First-principles data

Compound  Symmetry  Theory  Remark  Magnetic moment [μB per formula unit]
tetragonal W7Rh2Ga  P4/mmm  r2SCAN meta-GGA  -  0.00
orthorhombic CsU2O6Cl  Cmmm  r2SCAN meta-GGA  -  0.00
monoclinic Rh3PbGe2  P2_1/c  r2SCAN meta-GGA  -  0.00
tetragonal V5Se4  I4/m  DFT (PBEsol)  -  0.00
monoclinic MnP2O6  C2  DFT (PBE)  -  0.00
Li3RhO4  Cmmm  AM05+SOC  not the ground state  1.87
tetragonal UNI  P4/nmm  LDA+U  -  2.00
tetragonal CaMnO2  I4_1/amd  DFT (PBE)  -  0.00
tetragonal Sr2CuAtO6  I4/m  r2SCAN+U  -  0.00
orthorhombic IrMnO4  Cmmm  WC  not the ground state  2.14
monoclinic C12H12CoO6  P2_1/c  r2SCAN+rVV10  -  3.00
orthorhombic BaGaGeSi4  Pnma  r2SCAN meta-GGA  -  0.00